Computed values

Calculations on Na$_{4}$MnGe$_{2}$Se$_{6}$ [#5] with DFT (r2SCAN) yield an absolute value of eQV_zz/h at the germanium nucleus of 26.7 MHz and a highest Ge NQR frequency of 4.46 MHz.
Calculations on LiBaAsF$_{6}$ [#149] with DFT (r2SCAN) yield an absolute value of eQV_zz/h at the barium nucleus of 38.9 MHz, a highest Ba NQR frequency of 19.4 MHz, an As-site V$_{zz}$ of 0.23 ×10²¹ V/m², an As quadrupolar asymmetry parameter η$_{Q}$ of 0.00, an absolute value of eQV_zz/h at the arsenic nucleus of 1.76 MHz and a highest As NQR frequency of 0.881 MHz.
With DFT (r2SCAN), we obtain for SrCoRhP2 [I-4m2] an absolute value of eQV_zz/h at the cobalt nucleus of 1.74 MHz, a highest Co NQR frequency of 0.372 MHz, a Rh-site V$_{zz}$ of 1.67 ×10²¹ V/m², a Rh quadrupolar asymmetry parameter η$_{Q}$ of 0.07, a P-site V$_{zz}$ of -0.14 ×10²¹ V/m² and a P quadrupolar asymmetry parameter η$_{Q}$ of 0.62.
Calculations on Ti4AsN2 [Cmcm] with DFT (r2SCAN) yield an absolute value of eQV_zz/h at the nitrogen nucleus of 0.607 MHz and a highest N NQR frequency of 0.562 MHz.
With r²SCAN+rVV10, we obtain for C$_{10}$H$_{10}$BCl$_{3}$CuF$_{4}$N$_{2}$S$_{2}$ [#2] an absolute value of eQV_zz/h at the boron nucleus of 0.263 MHz and a highest B NQR frequency of 0.136 MHz.
Calculations on MnPd$_{5}$S [#123] with DFT (r2SCAN) yield an absolute value of eQV_zz/h at the sulfur nucleus of 1.12 MHz and a highest S NQR frequency of 0.560 MHz.
Calculations on NiHfTe2 [Cmce] with r²SCAN+rVV10 yield an absolute value of eQV_zz/h at the hafnium nucleus of 1693 MHz and a highest Hf NQR frequency of 358 MHz.
Calculations on Ca$_{2}$Pt$_{4}$GaSi$_{3}$ [#115] with DFT (r2SCAN) yield an absolute value of eQV_zz/h at the gallium nucleus of 13.5 MHz and a highest Ga NQR frequency of 6.75 MHz.
Calculations on LuMnF$_{5}$ [#15] with r²SCAN+U yield an absolute value of eQV_zz/h at the manganese nucleus of 52.1 MHz and a highest Mn NQR frequency of 15.5 MHz.
With r²SCAN+rVV10, we obtain for Ag$_{2}$ScAlTe$_{4}$ [#82] an absolute value of eQV_zz/h at the aluminum nucleus of 0.265 MHz, a highest Al NQR frequency of 0.079 MHz, a Te-site V$_{zz}$ of 17.8 ×10²¹ V/m² and a Te quadrupolar asymmetry parameter η$_{Q}$ of 0.52.
With DFT (r2SCAN), we obtain for La$_{2}$Zn$_{7}$Ga [#115] an absolute value of eQV_zz/h at the gallium nucleus of 23.0 MHz and a highest Ga NQR frequency of 11.5 MHz.
Calculations on CsNaPbS$_{2}$ [#12] with r²SCAN+rVV10 yield an absolute value of eQV_zz/h at the sodium nucleus of 1.68 MHz, a highest Na NQR frequency of 0.896 MHz, a Pb-site V$_{zz}$ of -22.1 ×10²¹ V/m² and a Pb quadrupolar asymmetry parameter η$_{Q}$ of 0.52.